When Sn2Rh2Ba (I4/mmm) is calculated with r²SCAN, the temperature coefficient of resistivity at 300 K is 0.34 % per K, the resistivity ρ at T = 77 K is 5.0 μΩ-cm, the electrical resistivity ρ at 300 K of a 8 nm wire oriented along the most favourable of the three axes is 29 μΩ-cm, the current-weighted carrier mean free path ℓ (300 K) is 12 nm, the Drude momentum relaxation time at 300 K is 17 fs and the Wiedemann–Franz estimate of κ_e at T = 300 K is 31 W/(m K).

We ran r2SCAN+rVV10 on delafossite PtCoO2(01-12) deposited on rhombohedral Y2C(0001) and found that its ideal work of separation (W_sep) is 3.80 J/m^2, its shortest distance across the interface is 2.16 angstrom and its contact potential difference Φ(PtCoO2) − Φ(Y2C) is 1.00 eV.

When InYSe3 (R3m) is calculated with r2SCAN+rVV10, the E_form is -1.41 eV atom⁻¹.

We ran r2SCAN+rVV10 on PdCuTlCl6 (C2) and found that its hole mass 5° off [10−1] is 1.1 m0, its hole mass 7° off [101] is 4.2 m0 and its m*_h,b is 16 m0.